Simulation summary

## orthorhombic LaYO3 (100)/tetragonal Ba2SnO4 (001) heterojunction
r2SCAN+rVV10 with HSE06 band edges results
valence band lineup (LaYO3 measured from Ba2SnO4): -0.173 eV
conduction band lineup (LaYO3 measured from Ba2SnO4): 1.76 eV

## monoclinic ZrS3 (001)/scheelite CaWO4 (001) heterojunction
r2SCAN+rVV10 with HSE06 band edges results
valence band lineup (ZrS3 measured from CaWO4): 1.96 eV
conduction band lineup (ZrS3 measured from CaWO4): -1.66 eV

## I23 Bi12SiO20(100) on F-43m GaN(100)
r2SCAN+rVV10 with HSE06 band edges results
valence band lineup (Bi12SiO20 measured from GaN): -0.169 eV

## Fm-3m PbF2(110) on I-42d AgGaSe2(101)
r2SCAN+rVV10 with HSE06 band edges results
valence band lineup (PbF2 measured from AgGaSe2): -2.80 eV
conduction band lineup (PbF2 measured from AgGaSe2): 1.24 eV

## α-BiTaO4 (010)/tetragonal Zr3GeO8 (101) heterojunction
r2SCAN+rVV10 with HSE06 band edges results
valence band lineup (BiTaO4 measured from Zr3GeO8): 0.61 eV
conduction band lineup (BiTaO4 measured from Zr3GeO8): -0.89 eV

## monoclinic Ta2O5 (100)/cubic AlAs (110) heterojunction
r2SCAN+rVV10 with HSE06 band edges results
valence band lineup (Ta2O5 measured from AlAs): -3.50 eV
conduction band lineup (Ta2O5 measured from AlAs): -0.79 eV

## P4/ncc Sr3SiO5(101) on I4/mmm Ca4Bi2O(001)
r2SCAN+rVV10 with HSE06 band edges results
valence band lineup (Sr3SiO5 measured from Ca4Bi2O): -3.47 eV
conduction band lineup (Sr3SiO5 measured from Ca4Bi2O): 1.22 eV

## cubic CeO2 (110)/monoclinic Bi2In4S9 (001) heterojunction
r2SCAN+rVV10 with HSE06 band edges results
valence band lineup (CeO2 measured from Bi2In4S9): -1.69 eV